With DFT (r2SCAN), we obtain for rhombohedral TlMnBr4 in #148 a unit-cell volume (hexagonal axes, Z = 9) of 1730 Å³ and a volume per atom of 32.03 Å³.
With DFT (PBEsol), we obtain for tetragonal CaGa2Se4 (calcium selenogallate) in #82 a unit cell volume of 357.6 Å³ and a number of atoms in the cell of 14.
Calculations on LaCu5 in Cmcm with DFT (r2SCAN) yield a cell volume V of 379.9 Å³, a number of atoms in the cell of 24 and a volume per atom of 15.83 Å³.
With DFT (PBEsol), we obtain for Al4P3As in Pmm2 a unit cell volume of 168.8 Å³ and a number of formula units Z of 1.